Simulation summary

- MnCoAl12 (space group Amm2), (100) surface, ending in half a plane of Al over 2 Al and, on the other side, ending in half a plane of Al over CoAl2: r2SCAN surface energy averaged over both terminations 1.32 J/m², directionally averaged mean tensile surface stress f 2.0 N/m
- Au2Al2Sn (space group P63/mmc), (0001) surface, ending in Sn over Au and, on the other side, ending in Au over Al: r2SCAN surface energy averaged over both terminations 0.90 J/m², directionally averaged mean tensile surface stress f -0.5 N/m
- Heusler InAu2U(1 0 0) surface, terminated by 2 Au over UIn and, on the other side, terminated by UIn over 2 Au: r2SCAN surface energy averaged over both terminations 1.33 J/m², directionally averaged mean tensile surface stress f 1.0 N/m
- Ta2B (space group I4/mcm), (110) surface, ending in Ta over 2 B and, on the other side, ending in 2 Ta over Ta: r2SCAN surface energy averaged over both terminations 3.64 J/m², directionally averaged mean tensile surface stress f 3.2 N/m